AgIn2 with 5/16 of the In sublattice occupied by Bi; DFT-r2SCAN (remark: it fails the test of stability); relative volume of formation: -5.71 %; formation enthalpy ΔHf: 0.0174 eV/atom; energy with respect to the most stable combination of other phases: 0.059 eV/atom